DFT results

When SrMn6O11 (Cmc21) is calculated with r²SCAN+U, the formation energy is -2.13 eV/atom.
We ran r2SCAN meta-GGA on BaPdSbO6 (P312, #149) and found that its elastic constant (C11) is 170 GPa, its elastic constant (C12) is 112 GPa, its elastic constant (C13) is 56.3 GPa, its elastic constant (C33) is 108 GPa, its elastic constant (C44) is 29.6 GPa and its elastic constant (C15) is -22.7 GPa.
We ran DFT (PBEsol) on LaRu2SiAs (I4mm) and found that its elastic constant C33 is 186.6 GPa, its elastic constant C44 is 85.38 GPa, its Poisson's ratio (Hill average) is 0.246, its longitudinal speed of sound in a polycrystal is 5.529 km/s, its transverse speed of sound in a polycrystal is 3.207 km/s and its elastic Debye temperature is 406.7 K.
When hexagonal BaPt (P6<sub>3</sub>/mmc, No. 194) is calculated with r²SCAN+rVV10, the formation energy is -0.85 eV/atom.